When NaLa2CoO6 [P21/c] is calculated with r2SCAN+U, the absolute value of eQV_zz/h at the lanthanum nucleus is 46.5 MHz, the highest NQR transition frequency for La is 9.72 MHz, the EFG tensor eigenvalue V_zz for Co is 16.4 ×10²¹ V/m², the Co quadrupolar asymmetry parameter η_Q is 0.29, the absolute value of eQV_zz/h at the cobalt nucleus is 166 MHz and the highest NQR transition frequency for Co is 35.4 MHz.
When Cs2NaPuCl6 [Fm-3m] is calculated with r2SCAN+U, the absolute value of eQV_zz/h at the sodium nucleus is 0.194 MHz, the highest NQR transition frequency for Na is 0.097 MHz, the EFG tensor eigenvalue V_zz for Cl is 3.32 ×10²¹ V/m², the Cl quadrupolar asymmetry parameter η_Q is 0.04, the absolute value of eQV_zz/h at the chlorine nucleus is 6.55 MHz and the highest NQR transition frequency for Cl is 3.28 MHz.
We ran r2SCAN+rVV10 on C9H7N3OS [P-1] and found that its absolute value of eQV_zz/h at the sulfur nucleus is 31.5 MHz and its highest NQR transition frequency for S is 18.0 MHz.
We ran r2SCAN on Rb2TaPo3O12 [R-3m] and found that its absolute value of eQV_zz/h at the tantalum nucleus is 181 MHz, its highest NQR transition frequency for Ta is 38.7 MHz, its EFG tensor eigenvalue V_zz for Po is -12.0 ×10²¹ V/m² and its Po quadrupolar asymmetry parameter η_Q is 0.51.